Formula	Symmetry	Case	Method	Remark	Electron effective mass [electron masses]
Ca₂SiTe₄	I-42m	-	DFT (LDA)	-	0.58
C6H10Cu4I4N8S2	P-1	-	r2SCAN+rVV10	-	13.00
Cs₃Sr₂Br₅Cl₂	I4/mmm	-	r2SCAN+rVV10	-	0.42
ordered Ga₂SeTe₀.₅S₁.₅	P1	-	BLYP	-	0.19
majindeite (Mg₂Mo₃O₈)	-	-	r2SCAN+U	-	8.80
TiTaMoO₆	P-31c	-	r2SCAN+U	-	1.80
AgTaTeO₆	P-31c	-	DFT (r2SCAN)	-	0.65
C₁₀H₁₈	P2₁/c	pressurized to 1.5 GPa	r2SCAN+D3(BJ)	doubtful	1.67
Sr₂Sn	Fm-3m	-	WC	-	0.48
Ag₂CdGeS₂Se₂	Fmm2	-	DFT (r2SCAN)	-	0.10
C₇H₁₁CuI₂N₂	C2/m	-	r2SCAN+rVV10	-	2.40
MgAgCl₃	P2₁/m	-	hybrid DFT (HSE06)	-	0.38
InFBrI	R3m	-	r2SCAN+rVV10	-	0.22
RbZnPuTe₃	Cmcm	-	r2SCAN+rVV10	-	4.30
ordered Mg₀.₂₅Hg₀.₇₅S	P-43m	-	DFT (LDA)	doubtful: the gap is so narrow that the bands may be inverted	0.04
C₄H₁₁NO₃S	P2₁/c	-	r2SCAN+rVV10	-	1.90
CuHgPO₄	C2/m	-	DFT (r2SCAN)	-	5.00
BaSrMgAs2	Cm	-	MN15-L	-	0.43
Fe(C₄H₄N₈)(SCN)₂·2H₂O	P-1	-	r2SCAN+rVV10	-	6.10
anti-La2O3-type magnesium nitride	-	(11-20)-plane biaxial strain: -1.5%	DFT (PBEsol)	-	0.18
Ni2Mo3O8	P63mc	-	r2SCAN+U	-	18.00
CrTeBr	C2/m	-	hybrid DFT (HSE06)	-	0.53
Li₂BaSnO₄	I-42m	-	hybrid DFT (HSE06)	-	0.46
C₁₄H₄Br₁₀	P-1	-	rVV10	-	0.62